Computed values

Calculations on NiCaAs₂ (space group I4/mmm) with DFT (r2SCAN) yield a reflectance at 450 nm of 47 %, a reflectance at 550 nm of 55 %, a reflectance at 633 nm of 64 % and a reflectance at 650 nm of 65 %.

Calculations on BaRh5As3 (space group Cmcm) with DFT (r2SCAN) yield a reflectance at 450 nm of 53 %, a reflectance at 550 nm of 54 %, a reflectance at 633 nm of 57 % and a reflectance at 650 nm of 57 %.

With DFT (r2SCAN), we obtain for Pd₄Tm₃Ge₄ (space group Immm) a reflectance at 450 nm of 44 %, a reflectance at 550 nm of 47 %, a reflectance at 633 nm of 45 % and a reflectance at 650 nm of 45 %.

With DFT (r2SCAN), we obtain for Zn₉Cu₂Sr₃ (space group Immm) a reflectance at 450 nm of 57 %, a reflectance at 550 nm of 64 %, a reflectance at 633 nm of 66 % and a reflectance at 650 nm of 65 %.

With DFT (r2SCAN), we obtain for Ga₂NiHo (space group Cmcm) a reflectance at 450 nm of 47 %, a reflectance at 550 nm of 52 %, a reflectance at 633 nm of 60 % and a reflectance at 650 nm of 61 %.

With DFT (r2SCAN), we obtain for Al₅Ni₂ (space group C2/c) a reflectance at 450 nm of 63 %, a reflectance at 550 nm of 64 %, a reflectance at 633 nm of 63 % and a reflectance at 650 nm of 63 %.

With DFT (r2SCAN), we obtain for GaNi₄Sr₂Ge₃ (space group P-4m2) a reflectance at 450 nm of 41 %, a reflectance at 550 nm of 57 %, a reflectance at 633 nm of 64 % and a reflectance at 650 nm of 65 %.

Calculations on AlGa₂Pt₄Sr (space group R-3m) with DFT (r2SCAN) yield a reflectance at 450 nm of 54 %, a reflectance at 550 nm of 65 %, a reflectance at 633 nm of 66 % and a reflectance at 650 nm of 66 %.

Calculations on RuNb₂B₂ (space group P4/mbm) with DFT (r2SCAN) yield a reflectance at 450 nm of 50 %, a reflectance at 550 nm of 53 %, a reflectance at 633 nm of 58 % and a reflectance at 650 nm of 58 %.

With r2SCAN+rVV10, we obtain for La₂SrTe₃ (space group P-3m1) a reflectance at 450 nm of 16 %, a reflectance at 550 nm of 15 %, a reflectance at 633 nm of 19 % and a reflectance at 650 nm of 19 %.

Calculations on Ga₄Zn₄Ca₃ (space group Immm) with DFT (r2SCAN) yield a reflectance at 450 nm of 39 %, a reflectance at 550 nm of 61 %, a reflectance at 633 nm of 66 % and a reflectance at 650 nm of 65 %.

With DFT (r2SCAN), we obtain for Cu6Ag (space group I4/mmm) a reflectance at 450 nm of 59 %, a reflectance at 550 nm of 67 %, a reflectance at 633 nm of 73 % and a reflectance at 650 nm of 75 %.

Calculations on barium bismuth oxide (BaBiO₃) (space group R-3) with DFT (r2SCAN) yield a reflectance at 450 nm of 14 %, a reflectance at 550 nm of 15 %, a reflectance at 633 nm of 11 % and a reflectance at 650 nm of 11 %.

With DFT (r2SCAN), we obtain for InPt₂Sc₆ (space group Immm) a reflectance at 450 nm of 45 %, a reflectance at 550 nm of 51 %, a reflectance at 633 nm of 55 % and a reflectance at 650 nm of 56 %.

With DFT (r2SCAN), we obtain for YSc5Cu6 (space group Immm) a reflectance at 450 nm of 29 %, a reflectance at 550 nm of 41 %, a reflectance at 633 nm of 46 % and a reflectance at 650 nm of 47 %.

Calculations on PdRu₂La₃ (space group P4/mmm) with DFT (r2SCAN) yield a reflectance at 450 nm of 53 %, a reflectance at 550 nm of 53 %, a reflectance at 633 nm of 54 % and a reflectance at 650 nm of 54 %.